When a N–N defect pair (N_{O}–N_{O}) in alpha-quartz GeO2 is calculated with HSE (remark: shallow levels aren't counted), the most negative stable charge state is -2 e.
We ran HSE on a C–Hf defect pair (C_{N}–Hf_{Si}) in beta-Si3N4 (remark: some electrons of C_N–Hf_Si(-2) may be the host's own; shallow levels aren't counted) and found that its most negative stable charge state is -2 e.